When La₄PtPSe₂ in P2/m, No. 10 is calculated with r2SCAN+rVV10, the volume-specific absorption cross-section σ_abs/V of a small sphere in H₂O (400–700 nm) is 10 μm²/μm³ and the volume-specific absorption cross-section σ_abs/V of a small sphere in H₂O (700–1350 nm) is 14 μm²/μm³.

We ran r2SCAN meta-GGA on ZnMn3Cr8S16 in R3m (at 300 K) and found that its phonon frequency below which 50% of the heat is carried is 66 cm⁻¹ and its phonon frequency below which 90% of the heat is carried is 133 cm⁻¹.

When C₄H₄CdN₁₀ in Pbcn, No. 60 (temperature: 300 K) is calculated with r2SCAN+rVV10, the percentage ratio of third-order to harmonic forces under classical thermal sampling is 11.

When Cm₂BrCl₅ in Pm, No. 6 is calculated with r2SCAN+rVV10, the mh* (∥ b) is 3.4 m_0, the hole effective mass along [101] is 3.5 m_0 and the hole mass along an axis tilted 2° from [101̄] is 12 m_0.

We ran r2SCAN meta-GGA on CaMgIr in P6̄2m, No. 189 and found that its atomic volume is 21 Å3/atom.

We ran HSE06 hybrid DFT on Sr₂In in P6̄2m, No. 189 (remark: without LO-TO splitting) and found that its highest-frequency Γ mode without LO–TO splitting is 119 cm⁻¹.

We ran HSE06 hybrid DFT on Ru₅Pt₄ in I4/mmm, No. 139 and found that its atomic volume is 14 Å3/atom.

When perovskite KMgF₃ in Pm3̄m, No. 221 is calculated with r2SCAN meta-GGA, the EFG tensor eigenvalue Vzz for K is 0.00 ×10²¹ V/m², the EFG tensor eigenvalue Vzz for Mg is 0.00 ×10²¹ V/m², the EFG tensor eigenvalue Vzz for F is 4.50 ×10²¹ V/m² and the F quadrupolar asymmetry parameter ηQ is 0.00.

When the P₀.₈Ga₀.₂O₂.₃/GaN insulator-semiconductor interface is calculated with r2SCAN with hybrid band edges (remark: a learned potential made the glass), the ΔEv (hole barrier) is 1.30 eV.

When In₃(BF₄)F₂ in Cmcm, No. 63 is calculated with r2SCAN+rVV10, the avg. Bader charge (In) is 0.89 e, the avg. Bader charge (B) is 2.52 e and the avg. Bader charge (F) is -0.86 e.

We ran r2SCAN with HSE06 band edges on V(O) in tetragonal SrHfO₃ in I4/mcm, No. 140 (4a position with (x, y, z) = (0, 0, 0.25)) (remark: further charges may be stable; The perfect crystal gains by a distortion that a defect or a carrier set off in another calculation, so it is probably unstable at 0 K, and these numbers are for the undistorted form) and found that its E(+2/+1) - E_VBM is 3.47 eV and its E_CBM - E(+2/+1) is 2.26 eV.

We ran r2SCAN meta-GGA on MoNi₇ in P6̄m2, No. 187 and found that its atomic volume is 11 Å3/atom.

We ran r2SCAN+rVV10 on the IrTe₂/monolayer ZrS₃ junction and found that its work of separation without relaxation is 0.290 J m⁻², its interlayer spacing at the contact is 3.424 Å and its contact work function is 5.170 eV.

When TiPd₂Cu₂ in C2/m, No. 12 is calculated with r2SCAN meta-GGA, the atomic volume is 14 Å3/atom.

When Rb₂K₂IrO₄ in C2/m, No. 12 is calculated with r2SCAN meta-GGA, the magnetic moment per atom is 0.0 Bohr magnetons per atom.

When La₂Mg₄IrPd in Amm2, No. 38 is calculated with r2SCAN meta-GGA, the CIE L* is 79, the CIE 1976 a* coordinate is -1, the CIELAB b* (+ yellow, − blue) is 3 and the CIELAB chroma C* is 3.

When HfCr2Al4 in I4/mmm is calculated with r2SCAN meta-GGA, the CIE L* is 75, the CIE 1976 a* coordinate is 5, the CIELAB b* (+ yellow, − blue) is -2 and the CIELAB chroma C* is 6.

When GeV4Se4S4 in F-43m is calculated with r2SCAN meta-GGA, the ρ is 4.72 g/cm3.

We ran DFT-LDA on Cd₃STe₂ in Imm2, No. 44 and found that its calculated Eg^dir is 0.276 eV.

We ran DD-RSH-CAM on Mg₂TiS₄ in P3̄m1, No. 164 and found that its calculated Eg^dir is 2.908 eV.

When LaPtZn2Al in Imm2 is calculated with r2SCAN meta-GGA, the electronic DOS at the Fermi energy is 0.59 per eV per atom.

When TiTa₂W in C2, No. 5 is calculated with DFT (PBEsol), the density of states N(E) averaged over approximately EF ± 0.4 eV is 1.118 states/eV per atom, the maximum zone-centre vibrational frequency of the computational cell is 252.7 cm⁻¹ and the mixing energy relative to TiW₃ and TiTa₃ in the Immm structure is -33.21 meV per atom.

We ran r2SCAN meta-GGA on MgCdO2 in Cm and found that its dimensionless Fröhlich coupling strength for electrons is 0.973, its electron polaron binding energy is 64 meV, its electron polaron mass is 0.32 m_0, its dimensionless Fröhlich hole–phonon coupling constant is 3.14, its polaron binding energy Ep (holes) is 213 meV and its average energy of the polar longitudinal-optic modes is 65 meV.

We ran r2SCAN meta-GGA on Sc₂Ga₃Al₃ in Pmmm, No. 47 and found that its ρλ along the worst axis is 13.9 ×10⁻¹⁶ Ω m².

When SrCaCdBiAs in Cmc2₁, No. 36 is calculated with r2SCAN+SOC, the spin-splitting energy ΔE (VB) is 95 meV, the spin-splitting parameter α of the valence band is 2.6 eV Å, the spin-orbit-induced spin splitting in the conduction band is 62 meV and the conduction-band spin-splitting coefficient α is 1.8 eV Å.

We ran r2SCAN with HSE06 band edges on V(Au) in Ag₃AuSeS in I2₁3, No. 199 (in the growth environment that most promotes this defect) and found that its formation energy ΔEf with the Fermi level at the center of the bandgap is 0.67 eV.

When Zr₃Ga in Pmmn, No. 59 (same cell size and shape as Ti₃Ga) is calculated with r2SCAN meta-GGA, the density of states N(E) averaged over approximately EF ± 0.2 eV is 0.913 states/eV per atom.

We ran r2SCAN meta-GGA on the (103) SrNi₂As₂ surface in I4/mmm, No. 139 (Ni termination above As) and found that its outward shift δz of outer Ni atoms with respect to mid-slab is -0.53 Å.

We ran r2SCAN meta-GGA on LaAgAsF in P4/nmm, No. 129 and found that its energy above hull (E_hull) is 15 meV per atom, its cohesion energy is 4.75 eV atom⁻¹ and its ρ is 7.37 g/cm3.

We ran r2SCAN meta-GGA on ScAuAl₄Ge₂ in R3̄m, No. 166 and found that its bare conduction-electron plasma energy Ep is 4.00 eV, its lowest unscreened intraband plasma energy over electric-field directions is 2.21 eV, its lowest bulk plasmon energy is 16.02 eV, its solar-weighted absorptance of an optically thick sample is 49 %, its T_vis of a 10 nm film is 18 % and its hyperbolic window width is 0.10 eV.

We ran r2SCAN meta-GGA on LaYInAl in P4mm, No. 99 and found that its unscreened plasma frequency is 3.58 eV, its √⟨v_F²⟩ is 5.06 ×10⁵ m/s, its electrical resistivity times electron MFP is 22.0 ×10⁻¹⁶ Ω m², its smallest intraband plasma frequency is 3.18 eV, its highest plasma frequency ωp in any direction is 3.76 eV and its ρλ along the most favorable axis is 20.4 ×10⁻¹⁶ Ω m².

We ran r2SCAN meta-GGA on Pb₂Sc₁₄N₁₀S₃ in P6̄m2, No. 187 and found that its ΔEf is -1.9 eV atom⁻¹.